First-principles data

CrAg2CsCl8 (P-1, #2)
functional: r2SCAN+U+rVV10
energy above the convex hull: 58 meV/atom
mass per unit volume: 3.55 g/cm^3

SnPbSr2Se4 (P2/m, #10)
functional: r2SCAN+rVV10
energy above the convex hull: 50 meV/atom
cohesive energy Ec: 4.09 eV per atom
mass per unit volume: 5.75 g/cm^3
ΔHf (incl. SOC): -1.399 eV per atom

CsAs2Te4 (P1, #1)
functional: r2SCAN+rVV10
energy above the convex hull: 60 meV/atom
cohesive energy Ec: 2.70 eV per atom
mass per unit volume: 5.02 g/cm^3
ΔHf (incl. SOC): -0.284 eV per atom

RuCuO3F (P-1, #2)
functional: r2SCAN
energy above the convex hull: 83 meV/atom
cohesive energy Ec: 4.39 eV per atom
mass per unit volume: 5.60 g/cm^3

PbC4O4 (I41/amd, #141)
functional: r2SCAN
energy above the convex hull: 366 meV/atom
cohesive energy Ec: 5.65 eV per atom
mass per unit volume: 3.78 g/cm^3
ΔHf (incl. SOC): -0.649 eV per atom

CoV2O6·2H2O (Pnma, #62)
functional: r2SCAN+U
energy above the convex hull: 0.0 meV/atom
mass per unit volume: 2.76 g/cm^3

KNp(SO4)2 (P-1)
functional: r2SCAN+U
energy above the convex hull: 0.0 meV/atom
mass per unit volume: 4.88 g/cm^3

U2AgCs2S6 (C2/m, #12)
functional: r2SCAN+rVV10
energy above the convex hull: 43 meV/atom
cohesive energy Ec: 4.68 eV per atom
mass per unit volume: 5.17 g/cm^3
ΔHf (incl. SOC): -1.489 eV per atom